DFT results

With DFT-r2SCAN, we obtain for LaPt₃Sn in I4mm a K0 of 131 GPa. With DFT-r2SCAN, we obtain for Hf₂MnCo in P4/mmm a K0 of 159 GPa. With DFT-r2SCAN, we obtain for phosphorus oxynitride in Cc a K0 of 58 GPa. Experiment gives PON (cristobalite-type, I-42d) a bulk modulus of 83 GPa (298 K, nonhydrostatic compression, Birch-Murnaghan fit spanning a subtle transition at 12-20 GPa, synchrotron X-ray diffraction). Calculations on Zr₃TaGa₂ in P3̄m1 with PET-OMat-S (machine-learned potential) yield a K0 of 117 GPa.